Computed values

According to r2SCAN+rVV10 shifted to the HSE06 gap, orthorhombic TlHg₃Sb₂Br₃ [#57] has an index of refraction along a at a wavelength of 589 nm of 3.38, a refractive index along the b axis at 589 nm of 3.41 and a refractive index along the c axis at 589 nm of 3.31. According to hybrid DFT (HSE06), the (100) face of cubic Ag₃TaTe₄ [#215] (top layer a half layer of Ag, then 2 Te, from the bulk band edges) has a CBM depth below vacuum of 2.76 eV. According to DFT (PBEsol), tetragonal Mn₃GeC [#140] (remark: doubtful) has a near-Fermi-level density of states (DOS, window half-width ≈ 0.4 eV) of 0.652 states/eV per atom, a spin polarization near the Fermi level of -1.06 % and a maximum site-projected spin moment of 1.727 μ_B. At the r2SCAN+rVV10 and r2SCAN level, orthorhombic Ag₃VSe₂S₂ [#35] shows a strongest IR peak position of 397 cm⁻¹, an intensity of the strongest IR band of 226 km/mol, a total integrated IR intensity of 503 km/mol and a max. polar LO freq. of 408 cm⁻¹. At the DFT (r2SCAN) level, CuAgGa [C2/m] shows a principal EFG component Vzz at the Cu site of -0.99 ×10²¹ V/m², a quadrupole asymmetry parameter for copper of 0.41, an abs(CQ) for Cu of 5.26 MHz, a highest pure quadrupole resonance frequency of copper of 2.70 MHz, a principal EFG component Vzz at the Ag site of -3.87 ×10²¹ V/m² and a quadrupole asymmetry parameter for silver of 0.54. According to LAK, orthorhombic Mn₂PtB₂ [#65] has a near-Fermi-level density of states (DOS, window half-width ≈ 0.2 eV) of 0.365 states/eV per atom, a spin polarization near the Fermi level of -0.76 % and a maximum site-projected spin moment of 3.493 μ_B. At the DFT (r2SCAN) level, tetragonal BaNiRhP₂ [#119] shows an elastic shear modulus of 30.4 GPa, a tensile modulus of 81.0 GPa, a Poisson's ratio of 0.33, a crystallographic density Dx of 6.21 g/cm^3, a B of 80.2 GPa and a universal anisotropy index A^U of 1.4. According to r2SCAN+rVV10, rhombohedral Tl₄Ce₃S₈ [#166] has an energy above the convex hull of 133 meV/atom, a cohesive energy Ec of 4.44 eV atom⁻¹, a crystallographic density Dx of 5.42 g/cm^3 and a ΔHf (incl. SOC) of -1.271 eV atom⁻¹. According to DFT (r2SCAN), monoclinic LuScAl₂O₆ [#11] has a crystallographic density Dx of 6.39 g/cm^3, a decomposition energy (negative if stable) of 30 meV/atom and a cohesive energy Ec of 6.84 eV atom⁻¹. According to HSE06 on a learned potential's paths, Cu migration by the vacancy mechanism in SrCu2O2 [I41/amd] (charge: 1, path: the easiest) has an E_mig of 0.67 eV. At the DFT (r2SCAN) level, rhombohedral InSnTe [#166] shows a r2SCAN electron-phonon coupling constant λ at a doping of 0.05 electrons per atom of 0.61, a logarithmic average phonon frequency ω_log at a doping of 0.05 electrons per atom in r2SCAN of 6.0 meV, a Tc (anisotropic, r2SCAN, 0.05 e⁻/atom doping) of 1.5 K and a r2SCAN superconducting Tc for n-type doping of 0.05 electrons/atom of 1.5 K. According to r2SCAN+rVV10, orthorhombic RbYMnTe₃ [#63] has a net magnetization of 0.00 Bohr magnetons per atom. At the DFT (r2SCAN) level, the (10-1) face of monoclinic K₄Na₂Si₆O₁₅ [#15] (top layer Na, then O) shows an azimuthally averaged tensile surface stress of 0.9 N/m. According to r2SCAN+rVV10, monoclinic KLiTlBr₃ [#11] has a volume per atom of 33.9 Å³/atom. At the a dielectric-dependent hybrid + spin-orbit coupling level, a LaAlₓSc₁₋ₓO₃ (x = 0.75)/SrTiₓGe₁₋ₓO₃ (x = 0.25) heterostructure, (001) orientation, at the in-plane lattice constant of SrTi₀.₂₅Ge₀.₇₅O₃ shows a hole barrier from LaAl₀.₇₅Sc₀.₂₅O₃ into SrTi₀.₂₅Ge₀.₇₅O₃ of -0.038 eV, a calculated bandgap of LaAl₀.₇₅Sc₀.₂₅O₃ of 5.736 eV and a calculated bandgap of SrTi₀.₂₅Ge₀.₇₅O₃ of 4.438 eV. At the r2SCAN+rVV10 level, monoclinic Ba₆PdP [#12] (remark: metallic, and in good metals electrons carry most of the heat) shows a B/G of 1.67, a longitudinal sound velocity of 2.37 km s⁻¹, a transverse sound velocity of 1.37 km s⁻¹, a mean sound speed of 1.52 km s⁻¹, a Debye temperature TD of 121 K and a lower limit of lattice thermal conductivity of 0.20 W m⁻¹ K⁻¹. According to DFT (r2SCAN), Mg2Ni2Ga3 [C2/m] has a volume per atom of 15.2 Å³/atom. At the r2SCAN+U level, monoclinic Ba₄Mn₃PuO₁₂ [#12] shows a number of electrons in occupied 5p states per Ba atom of 5.9, a normalized first moment of the occupied Ba 5p projected density of states about the VBM of -11.56 eV, a number of electrons in occupied 3d states per Mn atom of 4.8, a normalized first moment of the occupied Mn 3d projected density of states about the VBM of -4.35 eV, a number of electrons in occupied 6d states per Pu atom of 1.7 and a normalized first moment of the occupied Pu 6d projected density of states about the VBM of -3.72 eV. At the r2SCAN + spin-orbit coupling level, monoclinic BiRuSe [#14] (remark: The undoped crystal's own electrons and holes change the coefficient by 10 μV/K or more up to 10¹⁹ per cm³ at 600 K and up to 10²⁰ at 900 K, and the second set's often at heavier doping and lower temperature too. Those values, of which some even have their sign reversed, hang on the gap, and on giving electrons and holes the same relaxation time. r2SCAN usually makes a gap too narrow. HSE06 gives these bands a gap of 0.80 eV) shows an intrinsic S at T = 300 K (DOS scattering model) of -240 μV/K, an intrinsic S at T = 600 K (DOS scattering model) of -274 μV/K and an intrinsic S at T = 900 K (DOS scattering model) of -238 μV/K. At the r2SCAN+U level, monoclinic K₂FeP₂O₆ [#12] shows a b-axis hole mass mh,b of 9.0 mₑ and a hole effective mass along a of 23 mₑ. According to DFT (r2SCAN), monoclinic La₂CuSn₂ [#12] has a net magnetization of 0.00 Bohr magnetons per atom. At the DFT (r2SCAN) level, hexagonal TiWP [#189] shows an imaginary part of the interband dielectric function at 0.5 eV of 38, an imaginary part of the interband dielectric function at 0.75 eV of 33, an imaginary part of the interband dielectric function at 1 eV of 26, an imaginary part of the interband dielectric function at 1.25 eV of 27, an imaginary part of the interband dielectric function at 1.5 eV of 24 and an imaginary part of the interband dielectric function at 2 eV of 33. According to DFT (r2SCAN), Ba2AgAu6Ga [R-3m] has an ωp of 3.93 eV, an rms Fermi velocity ⟨v_F²⟩^(1/2) of 6.06 ×10⁵ m/s, a ρ0 × λ of 20.5 ×10⁻¹⁶ Ω m², a min. plasma freq. of 2.68 eV, a ħω_p (max) of 4.42 eV and a resistivity–mean free path product along the best axis of 16.5 ×10⁻¹⁶ Ω m². At the r2SCAN+rVV10 level, monoclinic LaBi₃S₆ [#11] shows an effective electron mass in the b direction of 0.61 mₑ, a me* (⊥ bc) of 0.98 mₑ and an electron effective mass along the c axis of 3.7 mₑ. At the DFT (r2SCAN) level, monoclinic YBiO₃ [#15] shows a total (electronic + ionic) dielectric constant of 22.8. According to hybrid DFT (HSE06), rhombohedral SrY(BO₃)₂ [#148] has a calculated single-spin-channel band gap of 7.33 eV. At the r2SCAN+rVV10 level, monoclinic ThPu₂Se₃ [#12] shows a number of electrons in occupied 4p states per Se atom of 4.2 and a Se 4p-band center vs. EF (occupied states) of -4.63 eV. At the DFT (r2SCAN) level, monoclinic Ag₂Al₂Se₃S [#5] (remark: signs depend on the cell's orientation) shows a piezoelectric charge coefficient d14 of -1.3 pC/N, a piezoelectric charge coefficient d16 of -6.6 pC/N, a piezoelectric charge coefficient d21 of -5.3 pC/N, a piezoelectric charge coefficient d22 of -2.6 pC/N, a piezoelectric charge coefficient d23 of 10.8 pC/N and a piezoelectric charge coefficient d25 of 7.9 pC/N. According to r2SCAN + spin-orbit coupling, 1T-SnSe₂ (remark: The undoped crystal's own electrons and holes change the coefficient by 10 μV/K or more up to 10¹⁸ per cm³ at 600 K and up to 10¹⁹ at 900 K, and the second set's often at heavier doping and lower temperature too. Those values, of which some even have their sign reversed, hang on the gap, and on giving electrons and holes the same relaxation time. r2SCAN usually makes a gap too narrow. HSE06 gives these bands a gap of 1.21 eV) has an intrinsic S at T = 600 K (DOS scattering model) of -684 μV/K and an intrinsic S at T = 900 K (DOS scattering model) of -491 μV/K. At the hybrid DFT (HSE06) level, orthorhombic SrNdAlO₄ [#63] shows a volume per atom of 12.3 Å³/atom. At the DFT (r2SCAN) level, cubic Hf₂TcIr [#225] shows a N_5d(EF) of Hf in states/(eV·Hf atom) of 0.13, a N_4d(EF) of Tc in states/(eV·Tc atom) of 0.11 and a N_5d(EF) of Ir in states/(eV·Ir atom) of 0.051. According to HSE06 + spin-orbit coupling, CB electrons in monoclinic GeO₂ [#5] has an absolute Seebeck coefficient S(T = 900 K) at doping level N = 1e+18 cm⁻³ of -542 μV/K, an absolute Seebeck coefficient S(T = 900 K) at doping level N = 1e+19 cm⁻³ of -345 μV/K and an absolute Seebeck coefficient S(T = 900 K) at doping level N = 1e+20 cm⁻³ of -162 μV/K.